| Crystal | Space group | Method | Result |
|---|---|---|---|
| BaSrTi2O6 | R3m, rhombohedral | SevenNet-l3i5+D3(BJ) (machine-learned potential) | volume of the unit cell (hexagonal axes, 30 atoms) 377.4 Å³ |
| Sr2SCl2 | Ibam, orthorhombic | MACE-MPA-0 (machine-learned potential) | unit cell volume (20 atoms) 691.7 Å³ |
| TmOF | P2_1/c, monoclinic | r2SCAN | conventional cell volume 159.5 Å³; number of atoms in the cell 12 |
| Ca2MgNAs | P4/mmm, tetragonal | SevenNet-0 (machine-learned potential) | cell volume 97.80 Å³; number of atoms in the cell 5; volume per atom 19.56 Å³ |
| Ge11Sn | P3m1, trigonal | SevenNet-0 (machine-learned potential) | unit cell volume (12 atoms) 298.2 Å³; volume per atom 24.85 Å³ |
| URuH6 | R-3m | r2SCAN | unit cell volume (hexagonal axes, 24 atoms) 193.2 Å³ |
| Sc7V2Te2 | Imm2, orthorhombic | PBEsol | unit cell volume (Z = 2) 482.0 Å³; volume per atom 21.91 Å³ |
| TiAgZnCd | P4mm, tetragonal | r2SCAN | volume of the unit cell (4 atoms) 67.81 Å³; volume per atom 16.95 Å³ |